- Hf6In5Sb in Cmmm: r2SCAN Bader volume averaged over Hf sites 18.4 Å^3, Bader volume averaged over In sites 23.9 Å^3, Bader volume averaged over Sb sites 27.6 Å^3
- WN2 in Fd-3m, niobium substitutional on tungsten: r2SCAN with HSE06 band edges N_unpaired (q = 0) 1, N_unpaired (q = -1) 0.00
- Y6C2S in C2/m: r2SCAN shear modulus 34.8 GPa, Young's modulus (Y) 88.5 GPa, Poisson's ratio ν 0.27, ρ 4.51 g cm⁻³, bulk modulus (K) 63.9 GPa, Ranganathan–Ostoja-Starzewski anisotropy index 1.5
- Mg7ZnO8 in Cmmm: PBEsol E_form -2.6 eV atom⁻¹
- NbW2Ge2Si4 in Fmm2, hafnium substitutional on niobium, 1 of 4 replaced: HISS DOS near EF (about ±0.4 eV) 0.162 states/eV per atom
- Dy5Ru19P12 in P-62m: r2SCAN worst-axis resistivity scaling figure of merit ρ0 × λ 71.6 ×10⁻¹⁶ Ω m²
- Y8ZnAl2 in C2/m: r2SCAN Y 4d PDOS at EF (states/eV/Y atom) 0.90, Zn 3d PDOS at EF (states/eV/Zn atom) 0.013, Al 3p PDOS at EF (states/eV/Al atom) 0.24
- MnB2O4 in C2/c: r2SCAN+U and HSE06 ωLO,max 1244 cm⁻¹